rVV10 predicts that C₂H₆Hg (space group P2₁/c) has a unit cell volume (Z = 4) of 381.7 Å³.

optB88-vdW gives AuCuGa₂Te₄ (space group I4̄2m) a cell volume of 483.8 Å³ and a number of atoms in the cell of 16.

DFT-PBEsol predicts that AlLaMgY (space group Imm2) has a cell volume V of 208.1 Å³ and a number of atoms in the cell of 8.

DFT-r2SCAN predicts that Sr2GaSbO6 (space group Fm-3m) has a cell volume V of 490.4 Å³ and a number of formula units Z of 4.

DFT-PBEsol gives scheelite-type lutetium vanadate a volume of the conventional unit cell of 269.7 Å³ and a number of atoms in the cell of 24.

r2SCANh gives AgAl₈H₄₈Li₇Rb₁₆ (space group C2/m) a unit-cell volume (Z = 2) of 2358 Å³ and a volume per atom of 14.74 Å³.

DFT-PBE predicts that Sn3Ge13 (space group P3m1) has a conventional cell volume of 418.8 Å³, a number of formula units Z of 1 and a volume per atom of 26.18 Å³.

optB88-vdW predicts that MoN₆NbWZr₃ (space group Cm) has a cell volume V (Z = 2) of 279.2 Å³.